Computed values

rhombohedral HgGa<sub>4</sub>Sb<sub>4</sub>Te(11-20) slab [R3m] by r2SCAN -> surface formation energy 0.45 J m-2
Zr8Co2N [C2/m], (201) surface, ending in 2 Zr over Zr by r2SCAN -> surface formation energy 1.56 J m-2
BiZr2O2 [I4/mmm], (101) surface, ending in half a plane of Bi over O by r2SCAN -> surface formation energy 1.14 J m-2
monoclinic titanium(IV) carbonate (Ti(CO<sub>3</sub>)<sub>2</sub>) [P2<sub>1</sub>/c], (102) facet by r2SCAN -> surface formation energy 0.70 J m-2
monoclinic ordered Hf<sub>0.5</sub>Ti<sub>0.5</sub>Nb<sub>2</sub>O<sub>4</sub>N<sub>2</sub>(010) slab [C2/m] by r2SCAN -> surface formation energy 0.77 J m-2
triclinic (VO)<sub>2</sub>(SO<sub>4</sub>)<sub>2</sub>·H<sub>2</sub>O(001) slab [P-1] by r²SCAN+U+rVV10 -> surface formation energy 0.19 J m-2
tetragonal tricalcium aluminate (Ca<sub>3</sub>Al<sub>2</sub>O<sub>6</sub>) [I4/mmm], (102) facet by r2SCAN -> surface formation energy 1.28 J m-2
KAgSn3 [I4mm], (112) surface by r2SCAN -> surface formation energy 0.40 J m-2
orthorhombic Y<sub>2</sub>Cu<sub>2</sub>Zn(011) slab [Immm] by PBEsol -> surface formation energy 1.23 J m-2
orthorhombic NiCuAl(010) slab [Cmcm], 17.6 Å thick by r2SCAN -> surface formation energy 2.11 J m-2
monoclinic Y<sub>4</sub>CoPd(001) slab [C2/c], 10.2 Å thick by PBEsol -> surface formation energy 1.15 J m-2
orthorhombic Sr<sub>4</sub>FeSbO<sub>8</sub>(010) slab [Cmmm], terminated by 2 O, with 2 Sr beneath by r²SCAN+U -> surface formation energy 0.81 J m-2
orthorhombic Cu<sub>3</sub>VO<sub>6</sub>(010) slab [Cmc2<sub>1</sub>] by r²SCAN+U (remark: may be polar) -> surface formation energy 0.65 J m-2
monoclinic ordered Ba<sub>0.5</sub>Ca<sub>0.5</sub>CO<sub>3</sub>(100) slab [P2<sub>1</sub>/m] by r2SCAN -> surface formation energy 0.43 J m-2
AlScSr2Se5 [Cmc2_1, orthorhombic], (010)-oriented surface, terminated by half a plane of Se, with Se beneath by r²SCAN+rVV10 -> surface formation energy 0.58 J m-2
NaPd5Si2 [Immm], (001) surface by r2SCAN -> surface formation energy 1.17 J m-2
tetragonal MgFe<sub>2</sub>Ir<sub>4</sub>Al(100) slab [P4/mmm] by r2SCAN -> surface formation energy 2.43 J m-2
monoclinic CuAlTeSe(20-1) slab [Cc] by r²SCAN+rVV10 -> surface formation energy 0.55 J m-2
tetragonal Nb<sub>3</sub>P(100) slab [I-4] by r2SCAN -> surface formation energy 2.40 J m-2
tetragonal CoPtN(201) slab [P4/mmm] by r2SCAN -> surface formation energy 1.07 J m-2
tetragonal TaMo(110) slab [P4mm], 6.8 Å thick by r²SCAN+SOC (remark: doubtful: it includes the strain energy of another functional's geometry) -> surface formation energy 3.02 J m-2
tetragonal Ce<sub>2</sub>Ni<sub>3</sub>ZnSi<sub>4</sub>(101) slab [P-4m2] by r2SCAN -> surface formation energy 1.64 J m-2
HfZn [Pm-3m], (310) surface by r2SCAN -> surface formation energy 2.14 J m-2
Lu2WRu6Sn3 [Immm], (100) surface by r2SCAN -> surface formation energy 1.94 J m-2
orthorhombic potassium perbromate (KBrO<sub>4</sub>) [Pnma], (110) facet by r2SCAN -> surface formation energy 0.40 J m-2
2H-YCuO2 [P63/mmc], (11-20) surface, 7.0 Å film by PBEsol -> surface formation energy 1.01 J m-2
tetragonal Fe<sub>5</sub>CoNi<sub>4</sub>(110) slab [P4/mmm], 3.5 Å thick by PET-OMat-S (machine-learned potential) -> surface formation energy 2.43 J m-2
tetragonal RbPb<sub>2</sub>Sn<sub>2</sub>(100) slab [I4/mmm] by r²SCAN+rVV10 -> surface formation energy 0.41 J m-2
orthorhombic Ag<sub>2</sub>ScInS<sub>4</sub>(110) slab [Imma] by r2SCAN -> surface formation energy 0.39 J m-2
beta-bismuth(III) oxide(100) slab by r²SCAN+rVV10 -> surface formation energy 0.60 J m-2
orthorhombic KDyCdTe<sub>3</sub>(041) slab [Cmcm] by r²SCAN+rVV10 -> surface formation energy 0.39 J m-2
tetragonal Cd<sub>14</sub>TiTe<sub>16</sub>(111) slab [P-42m] by r²SCAN+rVV10 -> surface formation energy 0.38 J m-2